Computed values

Formula	Symmetry	Method	Remark	Result
MgGaCl3	R-3	r2SCAN+rVV10	-	unit cell volume (hexagonal axes, Z = 6) 765.3 Å³; volume per atom 25.51 Å³
Sr2RuSnO6	I4/m	PBE	not the ground state	unit cell volume 264.0 Å³; number of atoms in the cell 20; volume per atom 13.20 Å³